r2SCAN+rVV10 run on PrHBrCl (#160) finished: V/N = 23.2 Å³ per atom
r2SCAN+SOC run on Cu2ZnSiSe4 (Pmn21) (remark: The undoped crystal's own electrons and holes change the coefficient by 10 μV/K or more up to 10¹⁸ per cm³ at 900 K, and the second set's often at heavier doping and lower temperature too. Those values hang on the gap, and on giving electrons and holes the same relaxation time. r2SCAN usually makes a gap too narrow. HSE06 gives these bands a gap of 1.64 eV) finished: σ/τ at zero doping and T = 600 K = 0.00057 ×10¹⁸ per Ω m s, σ/τ at zero doping and T = 900 K = 0.020 ×10¹⁸ per Ω m s
r²SCAN run on anti-Ruddlesden–Popper Ca4As2O finished: energy above the convex hull = 0.0 meV per atom, energy of cohesion = 4.37 eV/atom, crystallographic density D_x = 3.42 g/cm3
r²SCAN run on Ta2FeRh9 (P4/mmm) finished: tantalum 5d density of states at the Fermi energy per eV per tantalum atom = 0.29, iron 3d density of states at the Fermi energy per eV per iron atom = 0.33, rhodium 4d density of states at the Fermi energy per eV per rhodium atom = 0.60
r²SCAN run on Zn2Ti3O8 (C2/m) finished: band gap pressure coefficient = 3.4 meV/GPa, calculated ∂E_g/∂(ln V) = -0.51 eV, calculated derivative of the smallest direct gap with respect to ln V = 0.22 eV, bulk modulus = 150 GPa
r2SCAN+rVV10 run on cubic La2Hf2O7(110)/cubic ScNiSb(110) interface finished: separation work = 0.946 J/m2, minimum interfacial distance = 2.00 Å, interface dipole Δ = -1.32 eV
r²SCAN run on Zr6O11 (#25) finished: r2SCAN high-frequency relative permittivity = 6.63
r2SCAN and r2SCAN+rVV10 run on CsPrS2 (#194) finished: max. polar LO freq. = 281 cm-1